{"formula": "trigonal ordered HfS0.4Se1.6", "sg": "P-3m1", "xc": "optB88-vdW", "cell volume V (15 atoms) [Å³]": 374.9, "volume per atom [Å³]": 24.99}